Computed values

Calculations on Tl₆MnTaS₈ [#215] with HSE06 hybrid DFT yield a theoretical band gap of 0.5 eV.

With r2SCAN meta-GGA, we obtain for K₃GdSb₂O₆ [#164] an energy above hull of 0.0 meV/atom, a cohesive energy of 4.54 eV/atom, a density of 4.46 g/cm³ and a formation energy with spin-orbit coupling of -2.144 eV/atom.

Calculations on MgPSeS2 [C2/m] with r2SCAN+rVV10 yield a volume of 22 Å³/atom.

With SevenNet-0 (machine-learned potential), we obtain for SrCd₂O₃ [#71] a shear modulus (Hill average) of 32.78 GPa, a Young's modulus (Hill average) of 87.89 GPa, a Poisson's ratio (Hill average) of 0.341, a longitudinal speed of sound in a polycrystal of 4.606 km/s, a transverse speed of sound in a polycrystal of 2.264 km/s and an elastic Debye temperature of 302.9 K.

With r2SCAN+U, we obtain for denningite-type MnTe₂O₅ (remark: without LO-TO splitting) a top optical phonon of 769 cm-1.

With r2SCAN+U, we obtain for Ba₄Fe₃O₁₀ [#139] a plasma frequency of 2.31 eV, a rms Fermi velocity of 4.80 ×10⁵ m/s, a resistivity times mean free path of 50.6 ×10⁻¹⁶ Ω m², a lowest plasma frequency of 0.26 eV, a highest plasma frequency of 2.82 eV and a resistivity times mean free path along best axis of 34.2 ×10⁻¹⁶ Ω m².

With PBEsol+SOC, we obtain for Mn2Co3Sn [P-3m1] a net moment of 1.5 μB/atom.

With r2SCAN meta-GGA, we obtain for A-site-ordered perovskite SrCu₃Ru₄O₁₂ a log moment slope with log volume of 0.85 and a hydrostatic bulk modulus of 234 GPa.

Calculations on (CO₂)₃(BCl₃) [#1] with HSE06 hybrid DFT yield a theoretical least direct gap of 6.22 eV.

Calculations on KZrPS₅ [#12] with r2SCAN+rVV10 yield a nearest neighbours (P–S) of 1.98 Å, a nearest neighbours (Zr–S) of 2.43 Å and a nearest neighbours (K–S) of 3.17 Å.

Calculations on YAgSe₂ [#113] with r2SCAN meta-GGA yield a volume of 25 Å³/atom.

With r2SCAN meta-GGA, we obtain for SiSe₂ (silicon diselenide) [#122] a density of 3.897 g/cm³, a mean distance to the nearest neighbour of 2.289 Å, a lattice constant a of 5.887 Å, a lattice constant c of 9.147 Å and a mean distance from Se to its 2 nearest neighbours of 2.289 Å. In experiments on SiSe2 (phase not stated), the density is 3.665 g/cm³.